DFT results

We ran DFT-r2SCAN on Rb2IrF6 (P-3m1) and found that its C_v(50 K) is 71.1 J/(mol K), its C_v(100 K) is 125.1 J/(mol K), its C_v(200 K) is 175.5 J/(mol K), its C_v(298 K) is 197.1 J/(mol K), its C_v(600 K) is 216.9 J/(mol K) and its C_v(1000 K) is 221.4 J/(mol K).